compound, symmetry, case, theory, remark, result
Mg8 Mn1, I4/mmm, -, r2SCAN, -, product of resistivity and electron mean free path along the least favourable axis 12.1 ×10⁻¹⁶ Ω m²; spin polarisation of the current 26 %
Bi2 S1 Se2, Pnma, point defect Se_S, r²SCAN+rVV10 with HSE06 band edges, further charges may be stable, ε(0/2+) − E_v 0.24 eV; E_c − ε(0/2+) 1.29 eV
As4 Ba1 Ni2, Immm, -, r2SCAN, -, product of resistivity and electron mean free path along the least favourable axis 46.6 ×10⁻¹⁶ Ω m²
Ag1 Mg1 Pt1 Zr1(110) surface, F-43m, 4.6 Å film, HSE12s, doubtful: it includes the strain energy of another functional's geometry, surface energy per unit area 1.25 J/m2
Li4 N2 Sr1, I41/amd, -, r2SCAN, -, shear modulus 30.5 GPa; Young's modulus (Y) 77.6 GPa; Poisson's ratio 0.27; density 2.46 g/cm³; bulk modulus 56.8 GPa; universal anisotropy 1.5
Al5 Ta1 Ti4, P4/mmm, -, r2SCAN, -, unscreened intraband plasma energy 4.63 eV; minimum unscreened ħω_p over polarizations 3.95 eV; lowest plasmon energy 17.36 eV; Q_LSP (−ε′/ε″) at 633 nm 0.01; percentage of solar radiation absorbed by an opaque slab 42 %; T_vis of a 10 nm film 27 %
CsCuAl2Te4, Ama2, -, DD-RSH-CAM with spin-orbit coupling, -, calculated E_g^dir − E_g (DD-RSH-CAM) 0.00 eV
Cl12 Cs4 Mn1 Sb1, P4/mmm, -, r²SCAN+U+rVV10, -, mean atomic volume 29.7 Å³/atom
Ni3In2Se2, R-3m, -, r2SCAN, -, frequency of the lowest Γ-point optical mode (negative values denote imaginary frequencies) 75.82 cm-1
As1 Fe2 Ni1, I4/mmm, -, PBEsol+DMFT, -, maximum long-time d-shell magnetic moment in the paramagnetic phase 2.047 Bohr magnetons; highest instantaneous on-site magnetic moment of the d electrons 2.453 Bohr magnetons
Br2 H2 Th1, R-3m, -, r²SCAN+rVV10, -, E_hull 0.0 meV per atom; cohesive energy per atom 4.11 eV/atom; density 6.24 g/cm³; SOC-corrected formation energy -1.313 eV/atom
Au2 Pd9 Pt1, P4/mmm, -, r2SCAN, -, elastic constant C11 226 GPa; elastic constant C12 161 GPa; elastic constant C13 165 GPa; elastic constant C33 222 GPa; elastic constant C44 69.6 GPa; elastic constant C66 71.1 GPa
Cu1 La2 Zn5, Cmcm, -, r2SCAN, -, unscreened intraband plasma energy 3.22 eV; minimum unscreened ħω_p over polarizations 2.49 eV; lowest plasmon energy 12.40 eV; Q_LSP (−ε′/ε″) at 633 nm 0.44; percentage of solar radiation absorbed by an opaque slab 34 %; T_vis of a 10 nm film 27 %
Fm-3m CaO(100) on P63/mmc MoSe2(0001), -, -, r²SCAN+rVV10, -, interfacial work of separation 0.406 J/m2; shortest interatomic distance across the interface 3.19 Å; interface dipole potential -0.553 eV
Rh2 Sn1 Ti1, I4/mmm, -, optB88-vdW, -, mean atomic volume 15.8 Å³/atom
Cu11 Sb3, Amm2, -, r2SCAN, -, reflectance (λ = 450 nm) 59 %; reflectance (λ = 550 nm) 63 %; reflectance (λ = 633 nm) 63 %; reflectance (λ = 650 nm) 63 %
B2 Ru1 Ti2, P4/mbm, -, r2SCAN, -, avg. Bader vol. (Ti) 8.5 Å³; avg. Bader vol. (Ru) 16.7 Å³; avg. Bader vol. (B) 10.4 Å³
Cd1 Pb3 Te4, R-3m, -, HSE06, -, calculated bandgap 0.78 eV
murchisite (Cr5S6), -, -, r2SCAN, "metallic, and in good metals electrons carry most of the heat", "ratio of bulk modulus to shear modulus 3.17; speed of longitudinal sound waves 5.34 km s⁻¹; speed of sound (transverse waves) 2.52 km s⁻¹; average sound velocity 2.83 km s⁻¹; θ_D 330 K; κ_L,min 0.89 W/(m K)"
Au1 Hf2, I4/mmm, -, PBEsol+SOC, -, λ 0.38; proportion of the total e-ph coupling strength λ carried by the three lowest-lying branches 77 %; critical temperature for superconductivity 0.00 K; anisotropic T_c 0.15 K; renormalized Sommerfeld coefficient γ_0(1 + λ_ep) 4.0 mJ/(K² mol of formula units); N_↑(E_F) + N_↓(E_F) 0.41 per eV per atom
Hf1 O6 Ti2, C2/m, free carriers (electrons), r²SCAN+SOC, -, maximum PF/τ at 300 K 11 ×10¹⁰ W/(m K² s); maximum PF/τ at 600 K 24 ×10¹⁰ W/(m K² s); maximum PF/τ at 900 K 33 ×10¹⁰ W/(m K² s)
Hg2 K2 Se1 Te2, C2/m, -, r2SCAN, -, r2SCAN-calculated gap in the absence of spin-orbit effects 0.71 eV
Ba1 Pt1 Zn1, P63/mmc, -, r2SCAN, -, 5p orbital population per Ba atom (occupied states) 6.0; mean energy of the filled barium 5p states measured from the Fermi level -13.88 eV; 5d orbital population per Pt atom (occupied states) 9.5; mean energy of the filled platinum 5d states measured from the Fermi level -3.00 eV; 3d orbital population per Zn atom (occupied states) 10; mean energy of the filled zinc 3d states measured from the Fermi level -7.53 eV
Cu1 Mn1 Te3 Y1, Cmcm, -, r²SCAN+rVV10, -, principal component of the electric field gradient at the manganese site 6.13 ×10²¹ V/m²; asymmetry parameter of the electric field gradient at Mn 0.50; magnitude of the Mn quadrupole coupling constant 48.9 MHz; highest pure quadrupole resonance frequency of manganese 14.0 MHz
YAM (Y4Al2O9), -, point defect Y_i, HSE06, further charges may be stable, acceptor ionization energy (-/0) 5.36 eV; E_c − ε(-/0) 0.67 eV; ε(3-/-) − E_v 5.69 eV; E_c − ε(3-/-) 0.35 eV
Fe2 Sn1 Zr1, Fm-3m, -, PBEsol+DMFT, -, maximum long-time d-shell magnetic moment in the paramagnetic phase 0.251 Bohr magnetons; highest instantaneous on-site magnetic moment of the d electrons 1.717 Bohr magnetons; quasiparticle mass renormalization 1.629
Ni4 U1 Zn1, F-43m, -, r2SCAN, -, maximum sphere-projected spin moment 1.53 Bohr magnetons
NiAs-type AuSn(10-11) surface, -, terminated by a half-occupied layer of Au over Sn, r2SCAN, -, "surface relaxation Δz of the outer Au atoms (relative to the slab center, outward positive) -0.75 Å"
Al1 B2 O6 Sc1, R-3, -, r2SCAN, -, formation energy -3.12 eV/atom
Nb2 Ru1(10-10) surface, P-3m1, 7.8 Å film, LDA, -, WF 4.25 eV
As2 Co1 O6, P-31m, -, HSE06, doubtful: it includes the strain energy of another functional's geometry, formation energy -1.40 eV/atom
La2CrSi2, C2/m, -, r²SCAN+SOC, -, m_orb(Cr) for M ∥ b -0.032 Bohr magnetons